Q: What does r²SCAN+U give for U6O11 (space group Cm)?
A: The net spin moment μ_S from a spin-orbit calculation is 13.39 μB per formula unit.

Q: What does DFT (r2SCAN) give for Hf6In2N (space group P-3m1)?
A: The net spin moment μ_S from a spin-orbit calculation is 1.20 μB per formula unit.